Computed values

Within PET-OMat-S (machine-learned potential), ZnS in Cmcm (remark: doubtful: it includes the strain energy of another functional's geometry) is found to have a formation energy of -0.44 eV/atom. Experiment gives ZnS (β, F-43m) a formation enthalpy of -203 kJ/mol.